Ba3Mg2Sb2Te2 (R-3m)
functional: r²SCAN+rVV10
volume: 37.0 Å³/atom

In3O6Sc (R3)
functional: HSE06
formation energy: -2.12 eV/atom

Cd3CoO5 (P4/nmm)
functional: r²SCAN+U
volume: 13.7 Å³/atom

BiBr3 (P21/c)
functional: r²SCAN+rVV10
lowest optical vibration: 28 cm⁻¹
top vibration frequency: 192 cm⁻¹

Zr2CHF (P3m1)
functional: r²SCAN+rVV10, for the best-conducting or the mean polarisation
energy of the lowest plasmon for the best-conducting or the mean polarisation: 8.34 eV

Cu4Mg3Sc (Im-3m)
functional: r²SCAN
density: 4.89 g/cm³
energy above competing phases: 108 meV/atom
cohesive energy: 3.16 eV/atom
states at Fermi level: 0.52 per eV per atom

Sb2Sn (P-3m1), wavelength: 300, thickness: 10
functional: PBEsol, from the optical spectrum
plasma energy of the free electrons: 9.99 eV

C3Ca3CoN3 (P63/m)
functional: r²SCAN
volume: 15.2 Å³/atom